First-principles data

ScIrAl2 (space group #63) / r2SCAN meta-GGA / colour parameter L*: 78 / a*: 1 / b* value: 7 / chroma C*: 7
CaMgAg4 (space group #216) / r2SCAN meta-GGA / colour parameter L*: 91 / a*: -4 / b* value: 16 / chroma C*: 17
Hf2Pd3Au (space group #99) / r2SCAN meta-GGA / colour parameter L*: 66 / a*: 0.00 / b* value: -8 / chroma C*: 8
Rh2GeP (space group #26) / r2SCAN meta-GGA / colour parameter L*: 76 / a*: -2 / b* value: 2 / chroma C*: 2
Ba2Pt2Sn (space group #71) / r2SCAN meta-GGA / colour parameter L*: 77 / a*: 0.00 / b* value: 5 / chroma C*: 5
Ba2AgAu3In4 (space group P-4m2) / r2SCAN meta-GGA / colour parameter L*: 85 / a*: 0.00 / b* value: 5 / chroma C*: 5
Zr6PdAl2 (space group P-62m) / r2SCAN meta-GGA / colour parameter L*: 80 / a*: 0.00 / b* value: -1 / chroma C*: 1
SrCa3Ni (space group Pm-3m) / r2SCAN meta-GGA / colour parameter L*: 80 / a*: 4 / b* value: -4 / chroma C*: 5
Sr3Cu4Si2 (space group C2/m) / r2SCAN meta-GGA / colour parameter L*: 79 / a*: -2 / b* value: 5 / chroma C*: 5
Sr2AuIn8 (space group #123) / r2SCAN meta-GGA / colour parameter L*: 90 / a*: 0.00 / b* value: 2 / chroma C*: 2
Y4NBr3Cl2 (space group #12) / r2SCAN+rVV10 / colour parameter L*: 65 / a*: -4 / b* value: -1 / chroma C*: 4
TaRu3 (space group #187) / r2SCAN meta-GGA / colour parameter L*: 87 / a*: -1 / b* value: -2 / chroma C*: 2
Sr2Pd6SiSb (space group #12) / r2SCAN meta-GGA / colour parameter L*: 76 / a*: -1 / b* value: -1 / chroma C*: 1
Hf2Cu3Au (space group #99) / r2SCAN meta-GGA / colour parameter L*: 77 / a*: -1 / b* value: 3 / chroma C*: 3
Y3Co4Al12 (space group #194) / r2SCAN meta-GGA / colour parameter L*: 78 / a*: 1 / b* value: 1 / chroma C*: 1
Ca4CuIn (space group C2/c) / r2SCAN meta-GGA / colour parameter L*: 85 / a*: -2 / b* value: 8 / chroma C*: 8